First-principles data

Calculations on Cd₂Mn₃Te₅ [R3m] with DFT (PBEsol) (remark: not the ground state) yield a unit cell volume (hexagonal axes, 30 atoms) of 957.8 Å³.
With DFT (PBE), we obtain for B2 HfRu a unit cell volume (2 atoms) of 34.04 Å³.